First-principles data

compound	space group	method	maximum zone-centre vibrational frequency of the computational cell [cm⁻¹]
NiPdSi4	P4/mmm, no. 123	LDA	404.2
Ir4Pd	I4/m, no. 87	PET-OMat-S (machine-learned potential)	198.6